Simulation summary

ZnAlPS (R3m) by r2SCAN meta-GGA → maximum longitudinal piezoelectric stress coefficient 0.22 C m⁻², largest longitudinal piezoelectric modulus d 1.3 pC/N, highest piezoelectric d constant for shear deformation 1.0 pC/N, magnitude of dh 1.4 pC/N, piezoelectric voltage constant g33 maximized over crystal orientation 16.4 mV m/N, highest thickness coupling coefficient k_t² 0.4 %
tetragonal BaRhZn2Ga (P4/mmm) by r2SCAN meta-GGA → reflectivity (450 nm) 49 %, reflectivity (550 nm) 43 %, reflectivity (633 nm) 41 %, reflectivity (650 nm) 41 %